Calculated properties

Cr2Pd3Pt3 in Fmmm, alternating spin-up and spin-down (100) planes
functional: GGA-PBEsol
remark: doubtful
E − E(FM start): 128.1 meV per Cr atom